Simulation summary

With r2SCAN with HSE06 band edges, we obtain for N on O's site in Sr2Bi2O5 (P21/m) (site 2e at 0.52 0.25 0.75, in the growth that favours it most) a formation energy with the Fermi level at midgap of 2.95 eV. Calculations on the Ag_i defect in AgNa3O2 (Ibam, orthorhombic) (in the growth that favours it most) with r2SCAN with HSE06 band edges (remark: further charges may be stable) yield a formation energy with the Fermi level at midgap of 3.21 eV. With r2SCAN with HSE06 band edges, we obtain for the Si_Mg defect in magnesium silicon diphosphide (Pna21, orthorhombic) (in the growth that favours it most) (remark: further charges may be stable) a formation energy with the Fermi level at midgap of 1.28 eV. Calculations on the Si_P defect in Ga2CaP2 (P63/mmc, hexagonal) (in the growth that favours it most) with r2SCAN with HSE06 band edges yield a formation energy with the Fermi level at midgap of 0.05 eV. With r2SCAN with HSE06 band edges, we obtain for Mg on Al's site in Ag2Al2Se3S (C2) (in the growth that favours it most) a formation energy with the Fermi level at midgap of 0.25 eV. Calculations on the Se_i defect in MoCu2Se4 (P-42m, tetragonal) (in the growth that favours it most) with r2SCAN+rVV10 with HSE06 band edges yield a formation energy with the Fermi level at midgap of 1.52 eV. Calculations on the Li_Mg defect in Ga2MgGeN4 (I-42m, tetragonal) (in the growth that favours it most) with r2SCAN with HSE06 band edges (remark: further charges may be stable) yield a formation energy with the Fermi level at midgap of 1.77 eV. Calculations on the Ba_K defect in cubic Y3KF10 (in the growth that favours it most) with r2SCAN with HSE06 band edges yield a formation energy with the Fermi level at midgap of -2.86 eV. With r2SCAN+rVV10 with HSE06 band edges, we obtain for the S_i defect in NbAgRb2S4 (Fddd, orthorhombic) (in the growth that favours it most) (remark: further charges may be stable) a formation energy with the Fermi level at midgap of 0.78 eV. Calculations on the Mg_In defect in indium(III) nitride (in equilibrium with the phases into which the crystal would decompose) with r2SCAN with HSE06 band edges yield a formation energy with the Fermi level at midgap of 1.49 eV. With r2SCAN+rVV10 with HSE06 band edges, we obtain for a vanadium-on-In substitution in In4CdP4Se (R3m, rhombohedral) (site 3a at 0 0 0.8, in the growth that favours it most) a formation energy with the Fermi level at midgap of 1.53 eV. Calculations on the Hg_i defect in ordered Hg0.5Zn0.5Se (Pna21, orthorhombic) (in the growth that favours it most) with r2SCAN+rVV10 with HSE06 band edges (remark: further charges may be stable) yield a formation energy with the Fermi level at midgap of 1.50 eV. With r2SCAN with HSE06 band edges, we obtain for the V_S defect in Cu2AgSbS4 (I-42m, tetragonal) (in the growth that favours it most) (remark: further charges may be stable) a formation energy with the Fermi level at midgap of 0.65 eV. With r2SCAN with HSE06 band edges, we obtain for the V_O defect in gittinsite (ZrCaSi2O7) (site 2b at 0 0.23 0.5, in the growth that favours it most) (remark: further charges may be stable) a formation energy with the Fermi level at midgap of -0.03 eV. Calculations on the N_S defect in ZnSr2S3 (Pnma, orthorhombic) (site 4c at 0.01 0.25 0.4, in the growth that favours it most) with r2SCAN with HSE06 band edges yield a formation energy with the Fermi level at midgap of 2.68 eV. Calculations on the V_H defect in MgCsH3 (R-3m, rhombohedral) (site 18h at 0.14 0.86 0.56, in equilibrium with the phases into which the crystal would decompose) with r2SCAN with HSE06 band edges (remark: further charges may be stable) yield a formation energy with the Fermi level at midgap of -0.11 eV. Calculations on S on Se's site in RbBSe3 (P21/c) (site 4e at 0.04 0.69 0.86, in the growth that favours it most) with r2SCAN+rVV10 with HSE06 band edges (remark: further charges may be stable) yield a formation energy with the Fermi level at midgap of 0.02 eV. With r2SCAN+rVV10 with HSE06 band edges, we obtain for the H_i defect in In2AgPSe2 (I-4m2, tetragonal) (in the growth that favours it most) a formation energy with the Fermi level at midgap of 1.22 eV. Calculations on the F_Se defect in Ga2BaSe4 (Cccm, orthorhombic) (site 8l at 0.24 0.91 0, in the growth that favours it most) with r2SCAN+rVV10 with HSE06 band edges yield a formation energy with the Fermi level at midgap of 1.38 eV. Calculations on the P_N defect in aluminium nitride (in the growth that favours it most) with r2SCAN with HSE06 band edges yield a formation energy with the Fermi level at midgap of 2.77 eV. Calculations on the V_Ti defect in Nb3TiO6 (R-3, rhombohedral) (in the growth that favours it most) with r2SCAN with HSE06 band edges yield a formation energy with the Fermi level at midgap of 4.05 eV. Calculations on the P_Si defect in ZnCu2SiTe2S2 (C2, monoclinic) (in the growth that favours it most) with r2SCAN with HSE06 band edges yield a formation energy with the Fermi level at midgap of 2.18 eV. With r2SCAN with HSE06 band edges, we obtain for the V_Zn defect in orthorhombic zinc monoarsenide (in the growth that favours it most) (remark: further charges may be stable) a formation energy with the Fermi level at midgap of 0.49 eV. With r2SCAN with HSE06 band edges, we obtain for the Cl_O defect in ordered Mg0.8Zn0.2O (C2/m, monoclinic) (site 4i at 0.4 0 0.1, in the growth that favours it most) (remark: further charges may be stable) a formation energy with the Fermi level at midgap of 2.58 eV.